Compound; Space group; Method; Remark; Result
α-titanium; -; r2SCAN meta-GGA; without LO-TO splitting; highest-frequency Γ mode without LO–TO splitting 170 cm-1
CuMg7O8; P4/mmm, no. 123; r2SCAN meta-GGA; -; local magnetic moment on Cu 0.65 Bohr magnetons